Calculated properties

hybrid DFT (HSE06) gives monoclinic bismuth dioxide (BiO₂) (C2/c, #15) (remark: doubtful: this method may have relaxed the cell to another structure than the given one) a lowest optical phonon frequency at Γ (imaginary shown as negative) of 60.28 cm-1.
DFT (r2SCAN) gives trigonal BaMgPd₂Zn₂ (P-3m1, #164) ((11-20) biaxial strain, ε = +0.5%) a lowest optical phonon frequency at Γ (imaginary shown as negative) of 58.63 cm-1.
BLYP gives cubic magnesium orthogermanate (Mg₂GeO₄) (Fd-3m, #227) (uniaxial [001] strain of +1.5%) a lowest optical phonon frequency at Γ (imaginary shown as negative) of 188.9 cm-1.
DFT (r2SCAN) gives monoclinic Bi₂LuO₄F (C2/m, #12) a lowest optical phonon frequency at Γ (imaginary shown as negative) of 59.62 cm-1, a mean electronic dielectric constant ε_∞ of 5.205 and a n_∞ (orientational average) of 2.281.
DFT (r2SCAN) gives rhombohedral YInCO (R-3m, #166) a lowest optical phonon frequency at Γ (imaginary shown as negative) of 67.09 cm-1.
DFT (r2SCAN) gives trigonal Cd₆S₃Se₂Te (P31m, #157) a lowest optical phonon frequency at Γ (imaginary shown as negative) of 36.20 cm-1, a directionally averaged lattice thermal conductivity κ_L at 300 K of 5.248 W/(m·K), a κ_lat ⊥ c at 300 K of 5.216 W/(m·K), a lattice contribution to the c-axis thermal conductivity at 300 K of 5.314 W/(m·K) and a direction-averaged lattice contribution to the thermal conductivity at 300 K with every element isotopically pure of 5.335 W/(m·K).
MACE-MPA-0 (machine-learned potential) predicts that tetragonal RuIn₃ (P4₂/mnm, #136) (+2.4% strain along the [110] axis, no transverse cell relaxation) has a lowest optical phonon frequency at Γ (imaginary shown as negative) of 45.92 cm-1.
rVV10 predicts that rhombohedral magnesium bromide (MgBr₂) (R-3m, #166) has a lowest optical phonon frequency at Γ (imaginary shown as negative) of 89.46 cm-1.
DFT (PBEsol) predicts that tetragonal gallium niobate (GaNbO₄) (I-4, #82) has a lowest optical phonon frequency at Γ (imaginary shown as negative) of 28.59 cm-1, a mean electronic dielectric constant ε_∞ of 2.444, a n_∞ (orientational average) of 1.563 and a refractive index difference n_e − n_o of 0.000.
DFT (PBEsol) gives rock-salt YN (Fm-3m) (+1.5% biaxial strain in the (001) plane, other dimensions held) a lowest optical phonon frequency at Γ (imaginary shown as negative) of 136.1 cm-1.
DFT (PBEsol) gives rhombohedral BaCu₂Al (R-3m, #166) a lowest optical phonon frequency at Γ (imaginary shown as negative) of 56.67 cm-1.
DFT (PBEsol) gives Sn3InO (Pm-3m) (-1% biaxial strain in the (001) plane) a lowest optical phonon frequency at Γ (imaginary shown as negative) of -175.4 cm-1.
r²SCAN+D3(BJ)-ATM predicts that orthorhombic SrTiSi₂O₇ (Cmcm, #63) has a lowest optical phonon frequency at Γ (imaginary shown as negative) of 74.43 cm-1, a mean electronic dielectric constant ε_∞ of 3.094 and a n_∞ (orientational average) of 1.759.
PET-OMAD-S (machine-learned potential) gives tetragonal BaHN (I4mm, #107) a lowest optical phonon frequency at Γ (imaginary shown as negative) of 169.4 cm-1.
DFT (PBEsol) predicts that rhombohedral MgSnSe₃ (R-3, #148) has a lowest optical phonon frequency at Γ (imaginary shown as negative) of 59.40 cm-1.
hybrid DFT (HSE06) predicts that orthorhombic Sc₃AlSi₂ (Immm, #71) ([100]–[010] shear strain: +3.38%) has a lowest optical phonon frequency at Γ (imaginary shown as negative) of 154.4 cm-1.
DFT (r2SCAN) predicts that LaPd4Zn (Cmmm) (-1.5% biaxial strain in the (100) plane) has a lowest optical phonon frequency at Γ (imaginary shown as negative) of 57.75 cm-1.
hybrid DFT (HSE06) predicts that tetragonal VMnRu₂ (P4/mmm, #123) has a lowest optical phonon frequency at Γ (imaginary shown as negative) of 132.4 cm-1.
BEEF-vdW predicts that trigonal SrCd₂Bi₂ (P-3m1, #164) has a lowest optical phonon frequency at Γ (imaginary shown as negative) of 32.68 cm-1.
BEEF-vdW gives triclinic C₁₂H₁₄MnN₄O₁₄ (P-1, #2) a lowest optical phonon frequency at Γ (imaginary shown as negative) of 42.08 cm-1.
DFT (PBEsol) predicts that tetragonal CdZn₄STe₄ (I-4, #82) has a lowest optical phonon frequency at Γ (imaginary shown as negative) of 55.67 cm-1.
DFT (PBEsol) predicts that SnGeSi6 (P-42m) (+2.4% biaxial strain in the (001) plane, other dimensions held) has a lowest optical phonon frequency at Γ (imaginary shown as negative) of 83.07 cm-1.
PET-OMat-S (machine-learned potential) predicts that W5Pt (Cmmm) has a lowest optical phonon frequency at Γ (imaginary shown as negative) of 53.27 cm-1.
SevenNet-l3i5 (machine-learned potential) predicts that tetragonal Pb₂VO₄ (I4/mmm, #139) has a lowest optical phonon frequency at Γ (imaginary shown as negative) of -113.2 cm-1.
DFT (PBEsol) predicts that cubic Hf₃Sb (Pm-3n, #223) has a lowest optical phonon frequency at Γ (imaginary shown as negative) of 75.83 cm-1.
DFT (r2SCAN) gives orthorhombic Cd₆S₅Se (Pmm2, #25) a lowest optical phonon frequency at Γ (imaginary shown as negative) of 32.16 cm-1, a directionally averaged lattice thermal conductivity κ_L at 300 K of 8.615 W/(m·K) and a direction-averaged lattice contribution to the thermal conductivity at 300 K with every element isotopically pure of 8.853 W/(m·K).
DFT (LDA) predicts that LiInTe2 (P-3m1) has a lowest optical phonon frequency at Γ (imaginary shown as negative) of 89.40 cm-1.
hybrid DFT (HSE06) gives rhombohedral Ti₂PdAl₃ (R-3m, #166) a lowest optical phonon frequency at Γ (imaginary shown as negative) of 112.3 cm-1.
SevenNet-0+D3(BJ) (machine-learned potential) gives trigonal ZrP₂O₆F₂ (P-3m1, #164) ((0001) biaxial strain, ε = +3%) a lowest optical phonon frequency at Γ (imaginary shown as negative) of 62.39 cm-1.
DFT (PBEsol) predicts that monoclinic CsK₂TlCl₄ (P2/m, #10) has a lowest optical phonon frequency at Γ (imaginary shown as negative) of 32.42 cm-1, a mean electronic dielectric constant ε_∞ of 2.844, a strong-absorption onset (α = 10 μm⁻¹) of 4.472 eV, a spectral reflectance at 589 nm of 8.873 %, a RI at 589 nm of 1.849 and an imaginary part of the refractive index at 589 nm of 0.000.
PET-OMat-S (machine-learned potential) gives orthorhombic Sc₂Ni₂Pb (Immm, #71) a lowest optical phonon frequency at Γ (imaginary shown as negative) of 68.65 cm-1.
hybrid DFT (HSE06) predicts that MnGaGe (P4/nmm) (+2.25% shear strain between [110] and [001]) has a lowest optical phonon frequency at Γ (imaginary shown as negative) of 81.34 cm-1.